- La₂Pd₄Ga₃Sb (#115): r2SCAN average net Bader charge per La atom 1.62 e, average net Bader charge per Pd atom -0.90 e, average net Bader charge per Ga atom 0.16 e, average net Bader charge per Sb atom -0.12 e
- Ca₅Pt₂Ag (#140): r2SCAN average net Bader charge per Ca atom 1.27 e, average net Bader charge per Pt atom -2.08 e, average net Bader charge per Ag atom -2.19 e
- ZrVRh6 (P4/mmm): r2SCAN average net Bader charge per Zr atom 1.75 e, average net Bader charge per V atom 1.30 e, average net Bader charge per Rh atom -0.51 e
- Gd₂Re₂C₃ (#12): r2SCAN average net Bader charge per Gd atom 1.59 e, average net Bader charge per Re atom 0.63 e, average net Bader charge per C atom -1.48 e
- Zr₂Pd₉Ge (#123): r2SCAN average net Bader charge per Zr atom 1.82 e, average net Bader charge per Pd atom -0.45 e, average net Bader charge per Ge atom 0.43 e
- Ta6Nb5 (C2/m): r2SCAN average net Bader charge per Ta atom -0.09 e, average net Bader charge per Nb atom 0.10 e
- AlNb(PO4)2(SO4) (Cc): r2SCAN average net Bader charge per Al atom 2.64 e, average net Bader charge per Nb atom 3.00 e, average net Bader charge per P atom 3.92 e, average net Bader charge per S atom 4.18 e, average net Bader charge per O atom -1.47 e
- CaGeWO6 (P-31c): r2SCAN average net Bader charge per Ca atom 1.69 e, average net Bader charge per Ge atom 2.55 e, average net Bader charge per W atom 3.15 e, average net Bader charge per O atom -1.23 e